Calculated properties

[r2SCAN] ScNbO2(001) (P2_1/m, monoclinic) (remark: on the Nb side of (001), next to Nb): r²SCAN barrier height ΔE‡ for dissociating adsorbed H2 = 0.03 eV, H2 dissociation TS energy (r2SCAN) = -0.69 eV, adsorption energy ΔE_ads of H2 dissociated into neighboring fragments, calculated with r2SCAN = -1.83 eV